Computed values

Crystal, Symmetry, Functional, Remark, Result
ScSn2, "Cmcm, orthorhombic", DFT-PBEsol, -, volume of the unit cell (Z = 4) 274.1 Å³
BaMnSb2, "I4/mmm, tetragonal", DFT-PBE, -, conventional cell volume (Z = 4) 506.1 Å³; volume per atom 31.63 Å³
W4CrSi2B, "I4/mcm, tetragonal", DFT-r2SCAN, -, cell volume 414.1 Å³; number of atoms in the cell 32; volume per atom 12.94 Å³
Nd2Cr12AsP6, Pm, DFT-PBE, -, volume of the conventional unit cell 295.7 Å³; number of formula units Z 1; volume per atom 14.08 Å³
ScGaO3, "Pcca, orthorhombic", DFT-r2SCAN, -, unit cell volume 231.9 Å³; number of formula units Z 4
Ni4MgSb, "C2/m, monoclinic", DFT-PBEsol, -, unit cell volume 153.1 Å³; number of formula units Z 2
CsPb4As3, "P4/mmm, tetragonal", DFT-PBE, -, cell volume V 293.2 Å³; number of atoms in the cell 8; volume per atom 36.65 Å³
ZrPdIn2, "P4/mmm, tetragonal", PBEsol+SOC, -, unit-cell volume (Z = 1) 76.70 Å³; volume per atom 19.17 Å³
CsAg2In2As3, "P-4m2, tetragonal", DFT-PBEsol, -, unit-cell volume 209.0 Å³; number of atoms in the cell 8
iodargyrite (silver iodide), -, optB88-vdW, -, cell volume (Z = 2) 148.0 Å³; volume per atom 37.00 Å³
Ca2LaCu2GaO7, "P1, triclinic", r²SCAN+U, -, unit cell volume 331.8 Å³; number of atoms in the cell 26; volume per atom 12.76 Å³
Rb4CaP, P4/nmm, DFT-r2SCAN, -, unit cell volume 1515 Å³; number of atoms in the cell 24; volume per atom 63.14 Å³
CdO, P63/mmc, DFT (LDA), -, cell volume V 59.33 Å³; number of formula units Z 2; volume per atom 14.83 Å³
ordered GeSe0.5Te0.5, "Cm, monoclinic", DFT-r2SCAN, -, unit cell volume (24 atoms) 625.5 Å³; volume per atom 26.06 Å³
NpIn3, "Pm-3m, cubic", DFT-PBEsol, -, cell volume V 94.47 Å³; number of formula units Z 1
CsRbMgI4, "Cmcm, orthorhombic", DFT-r2SCAN, -, unit-cell volume (28 atoms) 1272 Å³
CuAl3, "Cmmm, orthorhombic", DFT-PBE, -, unit cell volume 120.7 Å³; number of atoms in the cell 8
SnCdSe2, "R-3m, rhombohedral", DFT-PBEsol, -, unit-cell volume (hexagonal axes) 292.8 Å³; number of atoms in the cell 12
Al4P3As, P3m1, DFT-PBEsol, -, unit cell volume 168.4 Å³; number of formula units Z 1; volume per atom 21.06 Å³
CsCl-type calcium telluride, -, r²SCAN+rVV10, -, unit cell volume (Z = 1) 59.18 Å³
Ti6GaN, R-3, DFT-PBEsol, -, "volume of the conventional unit cell (hexagonal axes, 24 atoms) 354.9 Å³"
Sc2CS, "R3m, rhombohedral", DFT (LDA), doubtful, "conventional cell volume (hexagonal axes, Z = 3) 224.9 Å³"
rocksalt yttrium antimonide, "Fm-3m, cubic", DFT-r2SCAN, -, volume of the conventional unit cell (Z = 4) 238.6 Å³
AlPb2NbO6, Pmm2, MACE-MPA-0 (machine-learned potential), -, unit cell volume (Z = 1) 130.1 Å³